DFT results

Formula; Symmetry; Method; Remark; Result; experiment
SrAu10Ga2; Fmmm; r²SCAN; -; "formation energy relative to the convex hull 36 meV/atom; cohesive energy Ec 3.47 eV/atom; density of states at the Fermi level 0.26 per eV per atom; γ_band 8.1 mJ/(mol K²); mass per unit volume 14.68 g cm⁻³; E_form (SOC) -0.256 eV/atom"; -
AgMnCr4Se8; F-43m; r²SCAN; -; "formation energy relative to the convex hull 0.0 meV/atom; cohesive energy Ec 3.66 eV/atom; density of states at the Fermi level 0.27 per eV per atom; γ_band 8.8 mJ/(mol K²); mass per unit volume 5.49 g cm⁻³"; -
LaPd2Bi2; P4/nmm; r2SCAN+rVV10; -; "formation energy relative to the convex hull 64 meV/atom; cohesive energy Ec 4.36 eV/atom; density of states at the Fermi level 0.42 per eV per atom; γ_band 4.95 mJ/(mol K²); mass per unit volume 10.43 g cm⁻³; E_form (SOC) -0.670 eV/atom"; -
YTiPd6; P4/mmm; r²SCAN; -; "formation energy relative to the convex hull 0.0 meV/atom; cohesive energy Ec 4.95 eV/atom; density of states at the Fermi level 0.25 per eV per atom; γ_band 4.64 mJ/(mol K²); mass per unit volume 10.1 g cm⁻³"; -
a-Ge18Sb24S58 (at.%); -; r2SCAN+rVV10; a learned potential made the glass; "vibrational entropy at 300 K 4.20 k_B per atom; zero-point energy per atom 35.6 meV/atom"; -
SrCoZn3; Pm-3m; r²SCAN; -; "formation energy relative to the convex hull 126 meV/atom; cohesive energy Ec 2.26 eV/atom; density of states at the Fermi level 0.48 per eV per atom; γ_band 5.70 mJ/(mol K²); mass per unit volume 5.72 g cm⁻³"; -
β-wolfram; -; PBEsol with spin–orbit coupling; -; "EPC constant λ 0.27; relative contribution of the three lowest phonon branches to λ 12 %; superconducting Tc 0.00 K; anisotropic superconducting transition temperature 0.00 K; phonon-enhanced Sommerfeld coefficient 1.0 mJ/(K² mol of formula units); DOS at EF summed over both spin channels 0.34 per eV per atom"; "superconducting temperature 3.1 K (β); W (Im-3m): electron–phonon coupling constant 0.28 (empirical, from tunnelling, Tc and specific heat); W (bcc, Im-3m): Sommerfeld coefficient 0.9 mJ/(mol K²)"
clinopyroxene NaGe2VO6; -; r2SCAN+U; -; "phonon entropy at 50 K 9 J/(mol K); phonon entropy at 100 K 40 J/(mol K); phonon entropy at 200 K 116 J/(mol K); phonon entropy at 298 K 182 J/(mol K); phonon entropy at 600 K 327 J/(mol K); phonon entropy at 1000 K 447 J/(mol K)"; -